Computed values

compound, symmetry, functional, result
TiNiSb, F-43m, MACE-MPA-0 (machine-learned potential), volume of the conventional unit cell 207.0 Å³; number of atoms in the cell 12
AgPd, P3m1, HSEsol+SOC, cell volume (4 atoms) 62.11 Å³; volume per atom 15.53 Å³
alpha-tantalum, -, ADP (force field), volume of the conventional unit cell (2 atoms) 36.07 Å³
Mg2CaSe3, P-3m1, r2SCAN+rVV10, cell volume 132.2 Å³; number of atoms in the cell 6
W2MgCdO8, P2, DFT-PBE, unit-cell volume 146.6 Å³; number of atoms in the cell 12; volume per atom 12.22 Å³
Zr3Ge3N8, R3, DFT-PBE, unit cell volume (hexagonal axes) 577.9 Å³; number of formula units Z 3; volume per atom 13.76 Å³
CrFe14Co, Cmmm, DFT (r2SCAN), conventional cell volume (32 atoms) 373.4 Å³
Ba, I4/mmm, DFT (r2SCAN), unit cell volume 129.5 Å³; number of atoms in the cell 2
HgCd2S3, P3m1, PBEsol+D3(BJ), volume of the conventional unit cell (6 atoms) 146.9 Å³; volume per atom 24.49 Å³
SrLa2S2F4, I4/mmm, DFT (r2SCAN), cell volume V 325.8 Å³; number of formula units Z 2
Al3B3P4As2, P3m1, PET-OMAD-S (machine-learned potential), unit cell volume 197.8 Å³; number of formula units Z 1
polonium dioxide (PoO2), Fm-3m, r2SCANh, volume of the unit cell 160.1 Å³; number of atoms in the cell 12; volume per atom 13.34 Å³
MoTeS4, P2/m, r2SCAN+rVV10, volume of the unit cell (Z = 1) 135.9 Å³; volume per atom 22.65 Å³
InAsO3, Pnma, DFT (r2SCAN), unit cell volume (20 atoms) 250.4 Å³
Al2InN2P, Cm, DFT (r2SCAN), unit cell volume (12 atoms) 182.9 Å³
Ge2Bi2Se5, R3m, rVV10, "volume of the unit cell (hexagonal axes, Z = 3) 757.2 Å³"
antiferrodistortive strontium titanate, -, MACE-MPA-0 (machine-learned potential), volume of the unit cell 245.0 Å³; number of atoms in the cell 20
Ni3Sn4, C2/m, LAK, conventional cell volume 263.3 Å³; number of formula units Z 2; volume per atom 18.81 Å³
Al2Rh3Hf, P4/mmm, DFT (r2SCAN), unit-cell volume 87.06 Å³; number of atoms in the cell 6
Sn2Ga9KO16, R-3m, DFT (r2SCAN), "unit cell volume (hexagonal axes, Z = 3) 1045 Å³"
Zn4Ir4Y3LaCa4, C2, SevenNet-l3i5 (machine-learned potential), cell volume V 761.3 Å³; number of atoms in the cell 32
PtCoSi4, P4/mmm, PET-OMat-S (machine-learned potential), cell volume V 86.49 Å³; number of formula units Z 1
ZnTa2Br5Cl, Cm, r2SCAN+D3(BJ), unit-cell volume (18 atoms) 425.5 Å³
Cu2O, Pn-3m, rigid-ion Morse (force field), unit cell volume (6 atoms) 77.87 Å³